We ran hybrid DFT (HSE06) on Pt2O2F3 (C2/c, monoclinic) and found that its theoretical band gap is 0.10 eV. When CuVP2O8 (P2_1/m, monoclinic) (T/K = 600) is calculated with DFT (r2SCAN), the frequency below which heat is carried in 100 nm grains (50%) is 77 cm-1 and the frequency below which heat is carried in 100 nm grains (90%) is 309 cm-1. We ran DFT (r2SCAN) on Al3InN4 (Cm, monoclinic) (T/K = 300) and found that its lattice thermal conductivity (a) is 70 W/(m K), its lattice thermal conductivity (b) is 110 W/(m K) and its lattice thermal conductivity (c) is 77 W/(m K). We ran PET-MAD-S 1.6+D3(BJ) (machine-learned potential) on TaLaN2O (Fmmm, orthorhombic) (+1.5% biaxial strain in (001), no Poisson relaxation) and found that its energy relative to the unstrained cell is 8.033 meV/atom and its mean in-plane stress, positive in tension is 6.335 GPa. We ran r2SCAN+rVV10 on the La2TiO5 (001) [Pnma]/SrH2 (100) [Pnma] interface and found that its work of separation is 1.12 J/m², its shortest distance across is 1.85 Å and its interface dipole is -1.14 eV. When CoRuTa2 (P4/mmm, tetragonal) (at 4 gigapascals) is calculated with DFT (PBEsol), the volume is 14.5 Å³ per atom. When InAl3Mg2Se8 (R-3m, rhombohedral) is calculated with DFT (PBEsol) (remark: doubtful), the mean electronic relative permittivity is 7.342 and the long-wavelength refractive index (mean over directions) is 2.709. When HfMnN2 (I4_1/amd, tetragonal) is calculated with DFT (r2SCAN), the site moments (Mn) is 3.87 μB and the site moments (N) is 0.11 μB. We ran PET-MAD-S 1.6 (machine-learned potential) on Mg3Cd4S6Se (R3m, rhombohedral) and found that its volume is 24.7 Å³ per atom. We ran optB86b-vdW on chalcopyrite ZnGeP2 (I-42d, tetragonal) and found that its formation energy is -0.22 eV per atom. When it is measured, the formation enthalpy is -96.7 kJ/mol. We ran DFT (r2SCAN) on Ga2SrO4 (P2_1/c, monoclinic) (T/K = 300) and found that its lattice thermal conductivity (a) is 1.5 W/(m K), its lattice thermal conductivity (b) is 1.6 W/(m K) and its lattice thermal conductivity (c) is 1.5 W/(m K). We ran DFT (r2SCAN) on IrAuS2 (R-3m, rhombohedral) (T/K = 600) and found that its cubic forces at classical thermal displacements percent of harmonic is 18, its four phonon percent of heat carrying phonons scattering is 22 and its tunnelling percent of conductivity is 0.00. When Ga3Ag3SiSe8 (P-4, tetragonal) is calculated with hybrid DFT (HSE06), the theoretical band gap is 2.10 eV. When Ni2ZrAl (Fm-3m) is calculated with DFT-LDA, the net magnetic moment is 0.00 μB per atom. When InGa8Al2 (C2/m) is calculated with DFT (r2SCAN), the theoretical band gap is 0.00 eV. We ran r2SCAN+rVV10 on Cs2LiAs (Cmcm) and found that its electron density of states mass is 0.23 m_e, its effective density of conduction states at 300 K is 2.8e+18 per cm³, its distance to the next conduction band is 0.30 eV, its hole mass is 3.1 m_e, its hole density of states mass is 4.0 m_e and its effective density of valence states at 300 K is 2e+20 per cm³. We ran DFT (r2SCAN) on Mo13Se25 (R3, rhombohedral) and found that its net magnetic moment is 0.00 μB per atom. When LiInThBr6 (P-31c) is calculated with r2SCAN+rVV10, the shear modulus is 5.7 GPa, the Young's modulus is 15.3 GPa, the Poisson ratio is 0.34, the density is 4.47 g/cm³, the hydrostatic bulk modulus is 15.3 GPa and the universal anisotropy index is 2.4. When SnNiCu2O4 (P2/m, monoclinic) (T/K = 300) is calculated with r2SCAN+U, the median free path (heat carriers) is 180 nm, the median speed (heat carriers) is 3.1 km/s and the median lifetime (heat carriers) is 49 ps. When Ca8Sr3Ba3 (C2/m, monoclinic) is calculated with DFT (r2SCAN), the electrons outside the atoms per formula unit is 0.49. When RbKSiOSeS (P-1) is calculated with r2SCAN with spin–orbit coupling, the valence spin splitting is 0.00 meV, the valence spin splitting coefficient α is 0.00 eV Å, the conduction spin splitting is 0.00 meV and the conduction spin splitting coefficient α is 0.00 eV Å. When Fe2HfB2 (I4/mmm, tetragonal) is calculated with DFT (r2SCAN), the sizes of spin moments (with spin-orbit coupling, Fe) is 2.08 μB and the net spin moment (with spin-orbit coupling) is 3.97 μB per formula unit. We ran HSE06+BSE on post-perovskite MgGeO3 (Cmcm) (at 8 GPa) and found that its refractive index at 589 nm with excitons is 1.983. In the lab, MgGeO3 (phase not stated) at ambient pressure shows a refractive index of 1.741 (at 589 nm, least principal value). When SmNaS2 (R-3m, rhombohedral) is calculated with GW (G0W0 from r2SCAN) (remark: 4f levels left out), the theoretical band gap is 3.89 eV. We ran DFT (r2SCAN) on IrSbP (P2_1/c, monoclinic) and found that its rms displacement along one axis at 298 K (Ir) is 0.050 Å, its rms displacement along one axis at 298 K (Sb) is 0.057 Å and its rms displacement along one axis at 298 K (P) is 0.059 Å. When InTa2Te4 (Imm2) is calculated with r2SCAN+rVV10, the unscreened plasma energy of free electrons is 1.85 eV, the least unscreened plasma energy over polarisations is 0.57 eV, the lowest plasmon is 16.90 eV, the sunlight absorbed by an opaque piece is 63 %, the daylight through a 10 nm film is 34 % and the width of hyperbolic range is 0.00 eV. We ran DFT (r2SCAN) on TaAuS2 (P-6m2, hexagonal) and found that its states at Fermi level with spin-orbit coupling is 0.10 per eV per atom. When W at infinite dilution in GaZr3C2 (P6_3/mmc, hexagonal) is calculated with DFT (r2SCAN), the heat of solution of W is 0.41 eV, the heat of solution of W at saturation is 0.41 eV and the change of volume by one atom of W is -9.1 Å³. When the point defect Cr_Cu in Cu2SrGeS4 (P3_221, trigonal) is calculated with r2SCAN with HSE06 band edges, the transition level above valence band (+1/0) is 1.03 eV and the transition level below conduction band (+1/0) is 1.35 eV. When Sc4Ba3O9 (R-3, rhombohedral) (+4.5% isotropic strain within the (11-20) plane) is calculated with DFT (PBEsol), the volume is 15.0 Å³ per atom. We ran r2SCAN+D3(BJ) on S2As2O9 (P21/c) (at 1.5 GPa) (remark: doubtful: the result may have an error that comes from the set-up or the analysis) and found that its mean electron effective mass is 1.68 electron masses. When RuFeSr2O6 (Fm-3m, cubic) is calculated with hybrid DFT (HSE06), the sizes of the largest moments within atomic spheres (Fe) is 3.97 μB, the sizes of the largest moments within atomic spheres (Ru) is 1.61 μB and the sizes of the largest moments within atomic spheres (O) is 0.18 μB.